DFT results

compound & symmetry & functional & result & experiment \\
\hline
CaPd12 & P6/mmm & r2SCAN & energy above hull 95 meV/atom; cohesive energy 4.03 eV/atom; states at Fermi level 1.24 per eV per atom; unenhanced Sommerfeld coefficient 37.8 mJ/(mol K²); density 10.23 g/cm³ & - \\
Sr-Ag-Sn compound Sr3AgSn3 & C2/m & r2SCAN & energy above hull 3 meV/atom; cohesive energy 3.28 eV/atom; states at Fermi level 0.26 per eV per atom; unenhanced Sommerfeld coefficient 4.34 mJ/(mol K²); density 5.44 g/cm³; formation energy with spin-orbit coupling -0.701 eV/atom & - \\
lanthanum palladium nitride (La4PdN) & C2/c & r2SCAN & energy above hull 103 meV/atom; cohesive energy 4.81 eV/atom; states at Fermi level 1.01 per eV per atom; unenhanced Sommerfeld coefficient 14.22 mJ/(mol K²); density 6.77 g/cm³ & - \\
Ca-Sc-Mg compound CaScMg4 & C2/m & r2SCAN & energy above hull 67 meV/atom; cohesive energy 2.18 eV/atom; states at Fermi level 0.59 per eV per atom; unenhanced Sommerfeld coefficient 8.34 mJ/(mol K²); density 1.98 g/cm³ & - \\
Sc-Zn-Ga compound Sc3Zn2Ga4 & C2/m & r2SCAN & energy above hull 19 meV/atom; cohesive energy 3.53 eV/atom; states at Fermi level 0.47 per eV per atom; unenhanced Sommerfeld coefficient 9.99 mJ/(mol K²); density 5.80 g/cm³ & - \\
Zr-Ir-Cu-Al compound ZrIrCuAl & F-43m & r2SCAN & energy above hull 74 meV/atom; cohesive energy 5.77 eV/atom; states at Fermi level 0.67 per eV per atom; unenhanced Sommerfeld coefficient 6.32 mJ/(mol K²); density 9.99 g/cm³; formation energy with spin-orbit coupling -0.688 eV/atom & - \\
Mn-Rh-Pt compound MnRhPt2 & P4/mmm & r2SCAN & energy above hull 10 meV/atom; cohesive energy 5.45 eV/atom; states at Fermi level 0.76 per eV per atom; unenhanced Sommerfeld coefficient 7.20 mJ/(mol K²); density 15.64 g/cm³; formation energy with spin-orbit coupling -0.432 eV/atom & - \\
Cu-Au compound CuAu3 & P4/mmm & r2SCAN & energy above hull 1 meV/atom; cohesive energy 3.57 eV/atom; states at Fermi level 0.28 per eV per atom; unenhanced Sommerfeld coefficient 2.64 mJ/(mol K²); density 16.93 g/cm³; formation energy with spin-orbit coupling -0.038 eV/atom & CuAu3 (phase not stated): formation enthalpy = -16.1 kJ/mol (298 K) \\